compound	symmetry	system	method	remark	result
Ca2InMoO6	P2_1/c	-	r2SCAN+U	-	E(VB) − E(VB−1) in the spin channel of the valence-band maximum 0.00 eV
C7H10N2	P2_1/c	Vac_H defect, 4e site (0.4, 0.13, 0.51)	r2SCAN+rVV10 with HSE06 band edges	further charges may be stable	E_ZPL (electron capture, initial charge 0) 2.41 eV; reorganization energy for electron capture by the q = 0 defect 0.52 eV; ⟨ħω⟩ (e⁻ capture, initial q = 0) 99 meV; classical activation energy for non-radiative electron capture by a centre of charge 0 1.69 eV; peak photon energy emitted if electron capture by the 0 charge state is radiative 1.88 eV; full width at half maximum of the emission band at 300 K for electron capture at charge 0 0.55 eV
Ba2CeAg5S6	C2/m	-	r2SCAN	-	principal component of the electric field gradient at the barium site 2.54 ×10²¹ V/m²; EFG asymmetry (Ba) 0.47; magnitude of the Ba quadrupole coupling constant 14.5 MHz; highest ν_NQR(Ba) 7.51 MHz
CuAg2Au	P4mm	-	r2SCAN	-	formation energy 0.0 eV per atom
MnAuSb	F-43m	-	LAK	-	magnetic moment 1.6 μB per atom
C10H18N8NiO2	P-1	-	r2SCAN+rVV10	-	distance to the convex hull 242 meV atom⁻¹; cohesive energy (E_coh) 4.43 eV per atom; theoretical density 1.75 g/cm³
SrRh3B2	P6/mmm	-	r2SCAN	-	electronic DOS at the Fermi energy 0.21 per eV per atom
ScGaO3	P6_3/mmc	hole carriers	HSE06 + spin-orbit coupling	-	(S²σ/τ)_max at T = 300 K 12 ×10¹⁰ W/(m K² s); (S²σ/τ)_max at T = 600 K 48 ×10¹⁰ W/(m K² s); (S²σ/τ)_max at T = 900 K 71 ×10¹⁰ W/(m K² s)
Sc7Zr3	C2/m	-	r2SCAN	-	mean atoms-in-molecules (AIM) charge on Sc 0.85 e; mean atoms-in-molecules (AIM) charge on Zr -1.99 e
LiZrNiIn	P-43m	-	HSE06	-	computed bandgap energy 0.0 eV
BiCuI4	P4122	interstitial H	the study of a defect (r2SCAN+rVV10, against HSE06's band edges)	-	defect formation energy (DFE) with E_F at the center of the band gap, under defect-favoring growth conditions 1.58 eV; H⁺ interstitial formation energy at the valence band edge 0.58 eV
MgCo6Zn6	Immm	-	r2SCAN	-	plasma frequency ω_p 5.07 eV; √⟨v_F²⟩ 5.80 ×10⁵ m/s; resistivity–mean free path product (ρλ) 14.4 ×10⁻¹⁶ Ω m²; ω_p,min 4.39 eV; max. plasma freq. 6.05 eV; resistivity scaling figure of merit ρλ for the best axis 13.5 ×10⁻¹⁶ Ω m²
La5Cu6	Cmmm	-	r2SCAN	-	shear modulus 11 GPa; E-modulus 31 GPa
Ca2ZnPtO6	P2_1/c	-	r2SCAN	-	d_NN(Pt–O) 1.96 Å; d_NN(Zn–O) 2.03 Å; d_NN(Ca–O) 2.30 Å
La2RuIr3Si4	P-4m2	-	r2SCAN	-	ρλ along the worst axis 26.8 ×10⁻¹⁶ Ω m²
Y3RhZn2	Cmmm	-	r2SCAN	-	Drude plasma energy 3.4 eV; root mean square electron velocity on the Fermi surface 0.42 ×10⁶ m/s; total density of states at E_F (spin up + spin down) 0.54 per eV per atom; electron-phonon coupling strength 0.39; electron-phonon coupling parameter for transport 0.41; phonon energy ħω where cumulative λ_tr(ω) reaches λ_tr/2 11 meV